First-principles data

orthorhombic Cd₂SnGeP₄ (Ama2) by r2SCAN → volume of the conventional unit cell 778.9 Å³, number of formula units Z 4, volume per atom 24.34 Å³
B19 TiPt (Pmma) by r2SCAN → volume of the conventional unit cell (4 atoms) 61.65 Å³
BiScTe3 (R3m) by r2SCAN+rVV10 → volume of the conventional unit cell (hexagonal axes) 1965 Å³, number of atoms in the cell 60
orthorhombic MgZn₂O₃ (C222) by AM05 → volume of the conventional unit cell (Z = 4) 287.2 Å³, volume per atom 11.97 Å³
KNbO3 (P4mm) by PBEsol → volume of the conventional unit cell (5 atoms) 64.08 Å³, volume per atom 12.82 Å³
tetragonal Mg₅La₂Sc (I4/mmm) by r2SCAN → volume of the conventional unit cell (16 atoms) 428.3 Å³
tetragonal TaTiMo₃ (I4mm) by EAM (force field) → volume of the conventional unit cell (10 atoms) 163.4 Å³
AgMnAs2O7 (P1) by HSE06 → volume of the conventional unit cell 139.2 Å³, number of atoms in the cell 11
tetragonal Ti₂Ni₂In (P4/mbm) by LDA → volume of the conventional unit cell (Z = 2) 140.4 Å³, volume per atom 14.04 Å³
MgHg3Se4 (R3m) by r2SCAN+rVV10 → volume of the conventional unit cell (hexagonal axes, 24 atoms) 678.0 Å³, volume per atom 28.25 Å³
monoclinic CuAsBr₄ (C2/m) by PBE+D3 → volume of the conventional unit cell (Z = 2) 318.6 Å³
galenobismutite (PbBi₂S₄) by revPBE (remark: it relaxed far from the starting structure) → volume of the conventional unit cell (Z = 4) 789.3 Å³, volume per atom 28.19 Å³
Sr2InSi (Amm2) by r2SCAN-L → volume of the conventional unit cell 255.0 Å³, number of atoms in the cell 8
trigonal In₆PAs₅ (P3m1) by r2SCAN → volume of the conventional unit cell 336.0 Å³, number of atoms in the cell 12, volume per atom 28.00 Å³
rhombohedral NaAgIBr (R3m) by PBEsol → volume of the conventional unit cell (hexagonal axes) 326.0 Å³, number of formula units Z 3
triclinic Ag₂Hg₄B₂Se₃S₅ (P1) by PET-MAD-S 1.6 (machine-learned potential) → volume of the conventional unit cell 352.6 Å³, number of formula units Z 1, volume per atom 22.04 Å³